First-principles data

1. Ba3Al2HfO8 (P-3m1): r²SCAN energy separation between the two highest valence bands 0.00 eV
2. Ta4W3Pd (Pmmm): r²SCAN (remark: metallic, and in good metals electrons carry most of the heat) bulk/shear modulus ratio 2.75, P-wave velocity V_P 4.63 km s⁻¹, transverse sound velocity 2.29 km s⁻¹, v_m 2.57 km s⁻¹, Debye temperature T_D 299 K, κ_min 0.78 W/m-K
3. FeTi(PO4)2 (P1): r²SCAN+U shifted to the HSE06 gap theoretical absorption onset energy minus bandgap 0.01 eV, absorption coefficient at 589 nm from direct transitions 0.00 per μm, limiting efficiency of a 0.5-micrometre-thick solar cell based on the direct absorption spectrum 13.1 %
4. Y3Mg3Ir2Pd (P-62m): r²SCAN (remark: metallic, and in good metals electrons carry most of the heat) bulk/shear modulus ratio 2.71, P-wave velocity V_P 4.30 km s⁻¹, transverse sound velocity 2.14 km s⁻¹, v_m 2.40 km s⁻¹, Debye temperature T_D 260 K, κ_min 0.63 W/m-K
5. Mg2CdZnO4 (I-42m), +1.6% biaxial strain parallel to (001): AM05 volume 13.1 Å³ per atom
6. Mg6Ir (Cmcm), neutral Ir antisite on the Mg site (IrMg) (next to 2 Ir and 7 Mg), 42-atom supercell: mBEEF near-Fermi-level density of states (DOS, window half-width ≈ 0.4 eV) 0.445 states/eV per atom
7. AlSnSbO6 (P-31c), F on O's site: HSE06 donor level (0/1+) above E_v 3.53 eV, donor level (0/1+) below E_c 0.03 eV
8. purple plague, thin (311)-oriented layer, approximately 13 Å thick, with In on the outermost Al sites: GGA-PBEsol mean nearest-neighbor separation 2.588 Å, vertical distance between the top and bottom atoms 12.44 Å, separation between a replacement atom and the closest atom in the rest of the thin film 2.743 Å
9. CeAl2CmO6 (Imm2): r²SCAN+U energy above hull (E_hull) 2 meV/atom, volumetric mass density 8.36 g/cc, M_tot 6 μB per formula unit
10. wolframite-type magnesium tungstate (P2/c): r²SCAN's bands fitted to HSE06's (with spin-orbit coupling) band gap used in the calculation (HSE06 with spin-orbit coupling) 4.94 eV
11. TiNb6In (Amm2), at 6 GPa: r²SCAN near-Fermi-level density of states (DOS, window half-width ≈ 0.2 eV) 0.872 states/eV per atom
12. MgCrP4O12 (C2/c): r²SCAN+U P–O nearest-neighbor distance 1.47 Å, Mg–O nearest-neighbor distance 1.98 Å, Cr–O nearest-neighbor distance 2.03 Å
13. Ag3TlBi2O6 (C2/m): MACE-MPA-0 (machine-learned potential) enthalpy of formation -0.82 eV/atom
14. HfNb4Mo5 (P4/mmm): r²SCAN N(E_F) with SOC 0.78 per eV per atom
15. BeHg2Zn2Te5 (R3m): r²SCAN lowest optical phonon frequency at Γ (imaginary shown as negative) 18.70 cm^-1
16. YPbSn (Cmcm): r²SCAN ρ × λ (worst axis) 18.3 ×10⁻¹⁶ Ω m²